DFT results

Within r2SCAN, La3Co2Sn7 (Cmmm) is found to have a cell volume of 593.3 Å³, a number of atoms in the cell of 24 and a volume per atom of 24.72 Å³. NiTi2Te4 (C2/m) was studied in N12, where its volume of the conventional unit cell (Z = 2) equals 296.2 Å³ and its volume per atom equals 21.15 Å³. Ba2SeH2 (I4/mmm) was studied in HSE06, where its unit cell volume (10 atoms) equals 241.8 Å³. Within LDA, InScO3 (R32) is found to have a unit-cell volume (hexagonal axes, Z = 6) of 358.1 Å³. Within PBEsol, Ag3Sn (Pm-3m) is found to have a cell volume V (4 atoms) of 72.73 Å³. Within HSE06, ordered CdS0.4Se0.6 (R-3m) is found to have a volume of the unit cell (hexagonal axes, 30 atoms) of 656.3 Å³. Within PBEsol, Ga4SiGe3O14 (R-3m) is found to have a volume of the unit cell (hexagonal axes) of 622.6 Å³ and a number of formula units Z of 3. Pr3TiSb5 (P63/mcm) was studied in r2SCAN+rVV10, where its volume of the unit cell equals 486.0 Å³, its number of formula units Z equals 2 and its volume per atom equals 27.00 Å³. Within r2SCAN+rVV10, Ca3GaBi3 (Pnma) is found to have a unit cell volume (Z = 4) of 860.4 Å³. ordered W0.5Mo0.5S2 (P-6m2) was studied in MACE-MPA-0+D3(BJ) (machine-learned potential), where its unit cell volume (6 atoms) equals 107.2 Å³. TiRuP (Pnma) was studied in r2SCAN, where its cell volume (Z = 4) equals 164.3 Å³. Within MACE-MPA-0 (machine-learned potential), W2Ru5Co (Amm2) is found to have a unit cell volume (16 atoms) of 224.2 Å³ and a volume per atom of 14.01 Å³. Within PBEsol, Lu6O6SeS2 (P-31m) is found to have a volume of the conventional unit cell (15 atoms) of 231.2 Å³. lutetium fluoride (P-3c1) was studied in PBEsol, where its conventional cell volume (Z = 6) equals 261.7 Å³ and its volume per atom equals 10.90 Å³. Zn8Te3Se5 (Cm) was studied in PET-MAD-S 1.6+D3(BJ) (machine-learned potential), where its cell volume V equals 779.3 Å³ and its number of formula units Z equals 2. CoRu3 (C2/m) was studied in PBEsol, where its cell volume (8 atoms) equals 100.9 Å³.